First-principles data

Crystal  Symmetry  Method  Result
trigonal Fr2UCl6 (francium uranium chloride)  P-3m1, #164  r²SCAN+U  mean Bader charge (Fr) 0.90 e; mean Bader charge (U) 2.43 e; mean Bader charge (Cl) -0.70 e
orthorhombic ScIrGe (scandium iridium germanide)  Pnma, #62  r2SCAN meta-GGA  formation energy -1.03 eV per atom